Computed values

Compound  Symmetry  Functional  Remark  Result
ordered NiGe0.5Si0.5  Pmc21  SevenNet-l3i5 (machine-learned potential)  -  unit cell volume 102.5 Å³; number of atoms in the cell 8
MnPd5P  P4/mmm  PBEsol  -  unit cell volume 101.4 Å³; number of atoms in the cell 7; volume per atom 14.49 Å³
Ag8SiS6  Pna21  rVV10  it relaxed far from the starting structure  unit cell volume 1231 Å³; number of formula units Z 4
LiCu  R-3m  PET-OMat-S (machine-learned potential)  -  unit cell volume (hexagonal axes) 75.39 Å³; number of formula units Z 3
PbS  P63mc  PET-OMat-S (machine-learned potential)  -  unit cell volume 112.6 Å³; number of formula units Z 2
Th2PaIr3Pd2  Cmcm  PBE  -  unit cell volume 665.0 Å³; number of atoms in the cell 32; volume per atom 20.78 Å³
Hf3Cu2Au  P4mm  r2SCAN  -  unit cell volume 106.0 Å³; number of formula units Z 1
CrFeNi2  P4/mmm  r2SCAN  -  unit cell volume (4 atoms) 45.56 Å³
Dy2O2(CN2)  P-3m1  r2SCAN+rVV10  -  unit cell volume 96.04 Å³; number of atoms in the cell 7; volume per atom 13.72 Å³
HgPSeS2  C2/m  PET-OMAD-S+D3(BJ) (machine-learned potential)  -  unit cell volume (Z = 4) 433.5 Å³
Mg15AuHf8O32  P1  r2SCAN  -  unit cell volume (Z = 1) 720.7 Å³
Ba3PbFe2O9  P-3m1  r2SCAN+U  -  unit cell volume 201.6 Å³; number of atoms in the cell 15
CdLaYAl  F-43m  r2SCAN-L  -  unit cell volume (Z = 4) 429.8 Å³; volume per atom 26.86 Å³
YUBi2  P4/mmm  PBEsol  -  unit cell volume (4 atoms) 121.3 Å³; volume per atom 30.33 Å³
YSc2Zr2N5  R-3m  r2SCAN  -  unit cell volume (hexagonal axes) 367.2 Å³; number of atoms in the cell 30
AgCuZnSiSe4  I-4  HSE06  -  unit cell volume (16 atoms) 368.0 Å³
Sr2TiNbO6  P4/mmm  r2SCAN  -  unit cell volume 125.7 Å³; number of atoms in the cell 10
NiZnSn8  C222  PET-OMat-S (machine-learned potential)  -  unit cell volume 494.7 Å³; number of atoms in the cell 20; volume per atom 24.73 Å³
Na2YScS4  P2/m  optPBE-vdW  -  unit cell volume 173.0 Å³; number of atoms in the cell 8; volume per atom 21.63 Å³
CaAl2Ga2  P-3m1  PET-OMAD-S (machine-learned potential)  -  unit cell volume (Z = 1) 108.8 Å³
ScIn5O4  P2/m  r2SCAN  -  unit cell volume 176.2 Å³; number of formula units Z 1
HgZn2CdSSe3  Cm  r2SCAN  -  unit cell volume 397.7 Å³; number of formula units Z 2; volume per atom 24.86 Å³
cubic spinel CoFe2O4  -  r2SCAN+U  -  unit cell volume 604.2 Å³; number of formula units Z 8; volume per atom 10.79 Å³
AgLaOTe  P4/nmm  r2SCAN  -  unit cell volume 179.1 Å³; number of atoms in the cell 8
La3Mg  Pm-3m  r2SCAN  -  unit cell volume (4 atoms) 135.4 Å³; volume per atom 33.84 Å³
Co4Ag5Sn3  P3m1  MACE-MPA-0 (machine-learned potential)  -  unit cell volume (Z = 1) 197.4 Å³
PbSn4ZnSe6  P2/m  MS-PBEl  -  unit cell volume 321.0 Å³; number of formula units Z 1
InAl2TiO6  R-3  r2SCAN+U  -  unit cell volume (hexagonal axes, Z = 6) 714.0 Å³
Hg3Zn2Se5  R3m  SevenNet-0 (machine-learned potential)  -  unit cell volume (hexagonal axes) 834.9 Å³; number of formula units Z 3
Sc2Te3  R-3m  r2SCAN+D4  -  unit cell volume (hexagonal axes, 15 atoms) 453.4 Å³
Ge5Se5S  Cm  PET-OMat-S (machine-learned potential)  -  unit cell volume 516.1 Å³; number of formula units Z 2
Ti3Co2RuSi3  Amm2  SevenNet-0 (machine-learned potential)  -  unit cell volume (18 atoms) 242.5 Å³